Computed values

Q: What does HSE06+SOC give for holes in tetragonal GaAlP2 (space group I-42d)?
A: The Seebeck coefficient at 300 K (doping 1e+18 per cm³) is 544 μV/K, the Seebeck coefficient at 300 K (doping 1e+19 per cm³) is 349 μV/K, the Seebeck coefficient at 300 K (doping 1e+20 per cm³) is 175 μV/K and the Seebeck coefficient at 300 K (doping 1e+21 per cm³) is 50 μV/K.

Task: estimate the r2SCAN+SOC result for holes in orthorhombic Sr3CaO4 (space group Cmmm).
Answer: Seebeck coefficient at 300 K (doping 1e+18 per cm³) 687 μV/K, Seebeck coefficient at 300 K (doping 1e+19 per cm³) 490 μV/K, Seebeck coefficient at 300 K (doping 1e+20 per cm³) 304 μV/K and Seebeck coefficient at 300 K (doping 1e+21 per cm³) 159 μV/K

Q: What does HSE06+SOC give for holes in trigonal CaZn2As2 (space group P-3m1)?
A: The Seebeck coefficient at 300 K (doping 1e+18 per cm³) is 368 μV/K, the Seebeck coefficient at 300 K (doping 1e+19 per cm³) is 197 μV/K and the Seebeck coefficient at 300 K (doping 1e+20 per cm³) is 74 μV/K.

Q: What does HSE06+SOC give for holes in hexagonal SrIn2N2 (space group P63/mmc)?
A: The Seebeck coefficient at 300 K (doping 1e+18 per cm³) is 489 μV/K, the Seebeck coefficient at 300 K (doping 1e+19 per cm³) is 292 μV/K and the Seebeck coefficient at 300 K (doping 1e+20 per cm³) is 113 μV/K.

Q: What does HSE06+SOC give for holes in tetragonal TaO2 (space group I41/a)?
A: The Seebeck coefficient at 300 K (doping 1e+18 per cm³) is 712 μV/K, the Seebeck coefficient at 300 K (doping 1e+19 per cm³) is 514 μV/K, the Seebeck coefficient at 300 K (doping 1e+20 per cm³) is 316 μV/K and the Seebeck coefficient at 300 K (doping 1e+21 per cm³) is 120 μV/K.

Task: estimate the r2SCAN+SOC result for electrons in tetragonal Cu2HgO4 (space group I41/a) (remark: The undoped crystal's own electrons and holes change the coefficient by 10 μV/K or more up to 10¹⁹ per cm³ at 600 K and up to 10²⁰ at 900 K, and the second set's often at heavier doping and lower temperature too. Those values hang on the gap, and on giving electrons and holes the same relaxation time. r2SCAN usually makes a gap too narrow. HSE06 gives these bands a gap of 1.58 eV).
Answer: Seebeck coefficient at 300 K (doping 1e+18 per cm³) -592 μV/K, Seebeck coefficient at 300 K (doping 1e+19 per cm³) -395 μV/K, Seebeck coefficient at 300 K (doping 1e+20 per cm³) -208 μV/K and Seebeck coefficient at 300 K (doping 1e+21 per cm³) -63 μV/K

Q: What does r2SCAN+SOC give for electrons in monoclinic CaP2 (space group P21/c) (remark: The undoped crystal's own electrons and holes change the coefficient by 10 μV/K or more up to 10¹⁸ per cm³ at 900 K, and the second set's often at heavier doping and lower temperature too. Those values hang on the gap, and on giving electrons and holes the same relaxation time. r2SCAN usually makes a gap too narrow. HSE06 gives these bands a gap of 1.52 eV)?
A: The Seebeck coefficient at 300 K (doping 1e+18 per cm³) is -550 μV/K, the Seebeck coefficient at 300 K (doping 1e+19 per cm³) is -354 μV/K, the Seebeck coefficient at 300 K (doping 1e+20 per cm³) is -175 μV/K and the Seebeck coefficient at 300 K (doping 1e+21 per cm³) is -63 μV/K.

Task: estimate the HSE06+SOC result for holes in orthorhombic Ba2AgSi3 (space group Fddd).
Answer: Seebeck coefficient at 300 K (doping 1e+18 per cm³) 127 μV/K, Seebeck coefficient at 300 K (doping 1e+19 per cm³) 364 μV/K, Seebeck coefficient at 300 K (doping 1e+20 per cm³) 206 μV/K and Seebeck coefficient at 300 K (doping 1e+21 per cm³) 47 μV/K